First-principles data

With PBEsol, we obtain for tetragonal BaMnPb2 [I4/mmm] a total magnetic moment of 0.00 μB/formula unit.
Calculations on rhombohedral Sr3CdO4 [R-3c] with r2SCAN yield a total magnetic moment of 0.00 μB/formula unit.
Calculations on ZnMn4S2Te3 [R3m] with PBEsol (remark: another spin order may be lower) yield a net magnetic moment of 19.04 μB/formula unit.
Calculations on trigonal NaBaLuCl6 [P-31c] with PBE yield a total spin moment of 0.00 μB/formula unit.
Calculations on cubic FeNi2 [Fd-3m] with PBE (remark: another spin order may be lower) yield a total spin moment per formula unit of 4.17 μB.
With r2SCAN, we obtain for trigonal Ca2YB2N4Cl [P-3m1] a net magnetic moment per formula unit of 0.00 μB.
Calculations on tetragonal HfPt8 [I4/mmm] with r2SCAN+rVV10 yield a net moment of 0.00 μB/formula unit.
With r2SCAN, we obtain for orthorhombic Cu3SiO5 [Cmc21] a magnetic moment of 0.00 μB per formula unit.
Calculations on Ta4CN [C2/m] with r2SCAN yield a total magnetic moment per formula unit of 0.00 μB.
Calculations on cubic LiBa2PuO6 [Fm-3m] with r2SCAN+U yield a net magnetic moment of 0.00 μB/formula unit.
Calculations on tetragonal MnNi5Al2 [I4/mmm] with r2SCAN (remark: another spin order may be lower) yield a net moment of 4.80 μB/formula unit.
With r2SCAN, we obtain for tetragonal ScRu4Ge4 [I4/mmm] a net magnetic moment per formula unit of 0.00 μB.